compound; space group; case; method; remark; result
W2HfVS8; Pmm2; 1/1 superlattice; LDA; -; average DOS within approximately ±0.4 eV of the Fermi level 0.523 states/eV per atom
Ti12FeCo3; C2/m; -3% isotropic strain within the (001) plane; PBEsol; -; "average DOS within approximately ±0.4 eV of the Fermi level 1.170 states/eV per atom; E_strain 20.44 meV/atom; direction-averaged in-plane stress σip (positive for tension) -7.334 GPa"
gupeiite (Fe3Si); -; Cr on the Si site, site fraction 1/8; r2SCAN+rVV10; doubtful; "average DOS within approximately ±0.4 eV of the Fermi level 0.742 states/eV per atom; near-EF spin polarization -41.94 %; total spin moment per cell 51.31 Bohr magnetons; largest local magnetic moment (spin contribution) 2.711 Bohr magnetons"
C11b Cr2Al; I4/mmm; Rh substituting for Cr, 1 in 18; PBEsol; -; average DOS within approximately ±0.4 eV of the Fermi level 0.720 states/eV per atom
MoCo4Pt; F-43m; neutral Mo-on-Pt antisite, 24-atom cell; PBEsol; -; "average DOS within approximately ±0.4 eV of the Fermi level 1.516 states/eV per atom; near-EF spin polarization -29.86 %; total spin moment per cell 9.295 Bohr magnetons; largest local magnetic moment (spin contribution) 0.644 Bohr magnetons"
NiPtGe4; P21212; 2 + 2 superlattice; r2SCAN; -; average DOS within approximately ±0.4 eV of the Fermi level 0.362 states/eV per atom
ZrNb2WS8; Pmm2; -; GFN1-xTB (tight binding); doubtful: it relaxed to a cell whose proportions differ from the given one's by over 8%; average DOS within approximately ±0.4 eV of the Fermi level 0.692 states/eV per atom
LaZnSi; P63/mmc; -; PBEsol; -; average DOS within approximately ±0.4 eV of the Fermi level 0.642 states/eV per atom
Sc3Ga; Pm-3m; -; WC; -; average DOS within approximately ±0.4 eV of the Fermi level 1.305 states/eV per atom
1T-TaS2; -; Pb on the Ta site, 25% Pb-doped; rVV10; -; average DOS within approximately ±0.4 eV of the Fermi level 0.310 states/eV per atom
MAX-phase Ti2AlN; -; Si on the Al site, 12.5% Si-doped; OFR2; -; average DOS within approximately ±0.4 eV of the Fermi level 0.433 states/eV per atom
Ta3TiC2; P-3m1; -; GAM; -; "average DOS within approximately ±0.4 eV of the Fermi level 0.583 states/eV per atom; ΔH_mix relative to Ti2C (P-3m1) and Ta2C (P-3m1) 9.519 meV/atom"
V4SiTe8; F-43m; -; PBEsol; -; "average DOS within approximately ±0.4 eV of the Fermi level 0.544 states/eV per atom; near-EF spin polarization -22.59 %; largest local magnetic moment (spin contribution) 1.026 Bohr magnetons"
Sc4HfZrCo6; I4/mmm; -; r2SCAN; -; "average DOS within approximately ±0.4 eV of the Fermi level 0.392 states/eV per atom; near-EF spin polarization 37.47 %; Γ-point frequency of the computational cell's topmost phonon branch 292.3 cm-1; largest local magnetic moment (spin contribution) 1.171 Bohr magnetons; ΔH_mix relative to Sc2ZrCo3 (P4/mmm) and Sc2HfCo3 (P4/mmm) 0.445 meV/atom"
ordered Sn0.6Ge0.4Se2; P-3m1; neutral Ge antisite on the Se site (site 1 of 5), supercell of 45 atoms; HSE06; -; average DOS within approximately ±0.4 eV of the Fermi level 0.308 states/eV per atom
MgNiP; P4/nmm; Al on the Mg site, site fraction 1/16; SG4; -; average DOS within approximately ±0.4 eV of the Fermi level 0.507 states/eV per atom
LaIr4Ge6; I-42m; -; MVS; -; average DOS within approximately ±0.4 eV of the Fermi level 0.284 states/eV per atom
La3Fe2Au2; C2/m; -; HSE06; doubtful: a missing or small moment may come from starting with too little spin, or none; average DOS within approximately ±0.4 eV of the Fermi level 0.626 states/eV per atom
IrNiSi; P4/nmm; neutral Ir antisite on the Ni site, supercell of 24 atoms; MS-B86bl; -; average DOS within approximately ±0.4 eV of the Fermi level 0.767 states/eV per atom
HfPtNi4; F-43m; Co substituting for Pt, 1 in 4; BEEF-vdW; doubtful: the run may have ended in a false, metastable or unconverged electronic or spin state; "average DOS within approximately ±0.4 eV of the Fermi level 1.319 states/eV per atom; total spin moment per cell 0.002 Bohr magnetons; largest local magnetic moment (spin contribution) 0.000 Bohr magnetons"
Ta2Se; P4/nmm; Y on the Ta site (14-fold site), site fraction 1/16; r2SCAN+D3(BJ); -; average DOS within approximately ±0.4 eV of the Fermi level 0.505 states/eV per atom
Y3Sc3Zn2N2; R-3m; 2 + 2 superlattice; HSE06; -; average DOS within approximately ±0.4 eV of the Fermi level 0.462 states/eV per atom
SrMg5; P6/mmm; neutral Mg antisite on the Sr site, supercell of 72 atoms; r2SCAN; -; average DOS within approximately ±0.4 eV of the Fermi level 0.538 states/eV per atom
Ag3Cu; P4/nmm; Cd on the Ag site (site 3 of 3), site fraction 1/24; PBEsol; -; average DOS within approximately ±0.4 eV of the Fermi level 0.289 states/eV per atom
Ca2Pd4InSb3; P-4m2; -; PBEsol; -; average DOS within approximately ±0.4 eV of the Fermi level 0.488 states/eV per atom
Y3Au5; P-62m; -; r2SCAN; -; "average DOS within approximately ±0.4 eV of the Fermi level 0.580 states/eV per atom; G_Hill 34.19 GPa; Hill-averaged Young's modulus 92.10 GPa; single-crystal elastic constant C11 154.0 GPa; single-crystal elastic constant C12 88.49 GPa; single-crystal elastic constant C13 73.14 GPa"
Pt4TeS3Se4; Cm; -; rVV10; -; "average DOS within approximately ±0.4 eV of the Fermi level 0.268 states/eV per atom; G_Hill 31.01 GPa; Hill-averaged Young's modulus 77.53 GPa; Γ-point frequency of the computational cell's topmost phonon branch 298.7 cm-1; ΔH_mix relative to PtSSe (P2/m) and PtTeSe (P2/m) 11.70 meV/atom; Poisson's ratio (Voigt–Reuss–Hill average) 0.250"
Co5PtCu6; P-62m; -; PBEsol; -; "average DOS within approximately ±0.4 eV of the Fermi level 1.028 states/eV per atom; near-EF spin polarization -60.68 %; G_Hill 72.41 GPa; Hill-averaged Young's modulus 193.6 GPa; Γ-point frequency of the computational cell's topmost phonon branch 276.9 cm-1; largest local magnetic moment (spin contribution) 1.639 Bohr magnetons"
Ti3FeIrGa3; P-6; -; HSE06; -; "average DOS within approximately ±0.4 eV of the Fermi level 0.412 states/eV per atom; G_Hill 82.28 GPa; Hill-averaged Young's modulus 210.9 GPa; Γ-point frequency of the computational cell's topmost phonon branch 312.6 cm-1; ΔH_mix relative to Ti3Ir2Ga3 (P-62m) and Ti3Fe2Ga3 (P-62m) -24.17 meV/atom; Poisson's ratio (Voigt–Reuss–Hill average) 0.282"
MnCu14Sn; P4/mmm; -; PBEsol+SOC; -; "average DOS within approximately ±0.4 eV of the Fermi level 0.363 states/eV per atom; largest local magnetic moment (spin contribution) 3.714 Bohr magnetons; highest atom-resolved orbital moment mL in absolute value 0.012 Bohr magnetons"
Ba2Ga3Si; P6/mmm; (11-20) biaxial strain, ε∥ = -3%, ε⊥ = 0; rSCAN; -; average DOS within approximately ±0.4 eV of the Fermi level 0.444 states/eV per atom
La4BiAsSe2; P2/m; neutral La vacancy (next to 1 As, 2 Bi and 3 Se), supercell of 32 atoms; r2SCAN; -; average DOS within approximately ±0.4 eV of the Fermi level 0.355 states/eV per atom